Simulation summary

BiCuW2O8 (P-1, No. 2) was studied in r²SCAN, where its static dielectric constant equals 43.6.
Within r²SCAN, Sr3Al2P4 (C2/c, No. 15) is found to have an electron Fröhlich coupling constant of 1.29, an electron-polaron binding energy E_b of 43 meV, a m*_pol (electron) of 0.94 m₀, a Fröhlich polaron coupling constant for holes of 1.05, a binding energy E_pol of a hole polaron of 36 meV and a polaron-renormalised hole mass of 0.56 m₀.
NbC (niobium monocarbide) (P-6m2, No. 187) (-1.6% axial strain in the [0001] direction) was studied in BEEF-vdW, where its density of states within about 0.2 eV of the Fermi energy equals 0.845 states/eV per atom, its average Fermi velocity equals 3.491 10⁵ m/s, its ΔE vs. the undeformed cell equals 6.108 meV atom⁻¹ and its uniaxial stress (tension positive) equals -10.19 GPa.
GePb6C6Sn (R3m, No. 160) was studied in r²SCAN, where its density of states within about 0.4 eV of the Fermi energy equals 0.251 states/eV per atom.